DFT results

| Formula | Symmetry | System | Theory | Result |
|---|---|---|---|---|
| SrCaYRuO$_{6}$ (011) | Pc, No. 7 | terminated by half a layer of Y over CaO and, on the other side, terminated by half a layer of Y over O | DFT (r2SCAN) | averaged surface energy E$_{surf}$ 1.57 J/m2; energy of filled surface states above the top of the valence band 0.56 eV; mean direction-averaged surface stress (tensile positive) 0.3 N/m |
| TmFe4B | P6/mmm | (0001) slab, top layer TmFe2, then 3 Fe and, on the other side, top layer 3 Fe, then TmB2 | DFT (r2SCAN) | averaged surface energy E$_{surf}$ 2.46 J/m2; mean direction-averaged surface stress (tensile positive) 1.0 N/m |
| intermetallic La$_{12}$MgIn$_{3}$ (001) | P4/mmm, No. 123 | terminated by LaIn over 2 La, LaIn, 2 La and LaIn and, on the other side, terminated by 2 La over LaMg | DFT (r2SCAN) | averaged surface energy E$_{surf}$ 0.83 J/m2; mean direction-averaged surface stress (tensile positive) 1.0 N/m |
| La5Ru19P12 | P-62m | (21-30) surface, ending in RuP over LaRuP and, on the other side, ending in LaRu over LaP | DFT (r2SCAN) | averaged surface energy E$_{surf}$ 1.87 J/m2; mean direction-averaged surface stress (tensile positive) 1.1 N/m |
| zinc beryllium oxide ZnBe$_{3}$O$_{4}$ | I$\bar{4}$2m, No. 121 | (103) slab, terminated by half a layer of Zn over O | DFT (r2SCAN) | averaged surface energy E$_{surf}$ 1.72 J/m2; empty surface state depth below E$_{C}$ 1.42 eV; mean direction-averaged surface stress (tensile positive) 0.9 N/m |
| Ag$_{2}$CuAsO$_{4}$ (001) | P1, No. 1 | terminated by half a layer of Cu over half a layer of Ag and 2 O and, on the other side, terminated by half a layer of Ag over half a layer of Cu and O | DFT (r2SCAN) | averaged surface energy E$_{surf}$ 0.47 J/m2; mean direction-averaged surface stress (tensile positive) -0.9 N/m |
| Ba5Ga2Al3Sn | P-6m2 | (10-11) surface, ending in Al over Ba and, on the other side, ending in Ga over Ba | DFT (r2SCAN) | averaged surface energy E$_{surf}$ 0.66 J/m2; mean direction-averaged surface stress (tensile positive) 0.3 N/m |
| nickel gallium vanadium selenide NiGaV$_{3}$Se$_{8}$ | R3m, No. 160 | (10$\bar{1}$1) slab, terminated by V over 3 Se and, on the other side, terminated by Ga over 4 Se | DFT (r2SCAN) | averaged surface energy E$_{surf}$ 0.60 J/m2; mean direction-averaged surface stress (tensile positive) -0.2 N/m |
| intermetallic GdRu$_{2}$Al$_{10}$ (110) | Cmcm, No. 63 | terminated by 2 Al (out of 3 Al) over 2 Al and, on the other side, terminated by Al (out of 3 Al) over 2 Al | DFT (r2SCAN) | averaged surface energy E$_{surf}$ 1.69 J/m2; mean direction-averaged surface stress (tensile positive) 2.0 N/m |
| ScAlGe | Cmcm | (001) surface, ending in ScGe over Al and, on the other side, ending in Al over ScGe | DFT (r2SCAN) | averaged surface energy E$_{surf}$ 1.23 J/m2; mean direction-averaged surface stress (tensile positive) 1.8 N/m |
| intermetallic CaRu$_{2}$Al$_{10}$ (001) | Cmcm, No. 63 | terminated by Al over Al and Ru$_{2}$Al$_{2}$ and, on the other side, terminated by CaAl$_{4}$ over Al | DFT (r2SCAN) | averaged surface energy E$_{surf}$ 1.31 J/m2; mean direction-averaged surface stress (tensile positive) 1.7 N/m |
| Be$_{2}$SeS (103) | I$\bar{4}$2d, No. 122 | terminated by half a layer of Be over Se | DFT (r2SCAN) | averaged surface energy E$_{surf}$ 0.87 J/m2; empty surface state depth below E$_{C}$ 0.10 eV; mean direction-averaged surface stress (tensile positive) 0.5 N/m |
| BaAg2GaSn | Imm2 | (001) surface, ending in Ba over Ga and, on the other side, ending in Ag over Sn | DFT (r2SCAN) | averaged surface energy E$_{surf}$ 0.78 J/m2; mean direction-averaged surface stress (tensile positive) 0.3 N/m |
| intermetallic Sc$_{5}$NiZn$_{4}$ (001) | P4/mmm, No. 123 | terminated by Sc over Ni and, on the other side, terminated by Zn over Sc, Zn, Sc, Zn, Sc and Zn | DFT (r2SCAN) | averaged surface energy E$_{surf}$ 1.52 J/m2; mean direction-averaged surface stress (tensile positive) 1.6 N/m |
| TaPtTe5 | Cmcm | (041) surface, ending in Te over Te, PtTe (out of PtTe2), Ta, Te, Te and Te and, on the other side, ending in Te over Te (out of PtTe2), Ta, Te and Te | r2SCAN+rVV10 | averaged surface energy E$_{surf}$ 0.31 J/m2; mean direction-averaged surface stress (tensile positive) 0.2 N/m |
| europium gold germanide Eu$_{2}$AuGe$_{3}$ | Fmmm, No. 69 | (001) slab, terminated by 2 Eu over AuGe and, on the other side, terminated by AuGe over 2 Ge | DFT (r2SCAN) | averaged surface energy E$_{surf}$ 1.05 J/m2; mean direction-averaged surface stress (tensile positive) 0.4 N/m |